Computed values

| compound | symmetry | functional | result |
|---|---|---|---|
| LiCaAs | Pnma | r²SCAN+rVV10 | unit cell volume 242.6 Å³; number of formula units Z 4 |
| InAl3Sb4 | R3m | PBEsol | unit cell volume (hexagonal axes) 731.2 Å³; number of atoms in the cell 24 |
| Nb3Ag5 | P4/mmm | r²SCAN | unit cell volume (Z = 1) 140.3 Å³ |
| CaCu5-type LaCo5 | - | PBE | unit cell volume (Z = 1) 86.98 Å³ |
| Pb2Zr2P3Cl3 | P-6m2 | PBE | unit cell volume 230.8 Å³; number of atoms in the cell 10; volume per atom 23.08 Å³ |
| Zn2SeTe | P3m1 | PET-OMat-S (machine-learned potential) | unit cell volume (4 atoms) 106.4 Å³ |
| GaSbSe3 | Immm | MACE-MPA-0 (machine-learned potential) | unit cell volume 492.4 Å³; number of formula units Z 4 |
| TiAl | I41/amd | PBEsol | unit cell volume 127.7 Å³; number of atoms in the cell 8 |
| lead-tin yellow type I (Pb2SnO4) | P42/mbc | PBE | unit cell volume 516.1 Å³; number of formula units Z 4 |
| TiNbO3(PO4) | P21 | r²SCAN | unit cell volume 229.0 Å³; number of atoms in the cell 20 |
| CaMnScO4 | C2 | r²SCAN+U+rVV10 | unit cell volume 314.7 Å³; number of atoms in the cell 28 |
| Sr4Ir4TlCdSi2 | I4mm | PET-OMat-S (machine-learned potential) | unit cell volume 593.0 Å³; number of atoms in the cell 24 |